First-principles data

## BiCZr2 (#194)
the Boltzmann equation for a metal (on r2SCAN's electron-phonon coupling, with PBEsol's spin-orbit correction) results
electron MFP at 300 K (r²SCAN, incl. SOC correction if any): 5.8 nm
phonon-limited electrical resistivity at 300 K: 23.27 uOhm cm
300 K resistivity of 8-nm-wide square nanowires from r2SCAN, corrected for spin-orbit interaction where applicable: 26.2 uOhm cm
Drude momentum relaxation time of electrons at 300 K in r2SCAN, with any spin-orbit coupling correction included: 7.6 fs
maximum-to-minimum directional resistivity ratio from r2SCAN with any spin-orbit coupling correction: 3.37
electrical resistivity due to phonon scattering at 300 K in the direction of highest conductivity (r²SCAN plus any spin-orbit coupling correction): 17.82 uOhm cm